PBEsol+DMFT run on Mn4CoGa [C2/m] finished: calculated VBM–CBM gap = 0.0 eV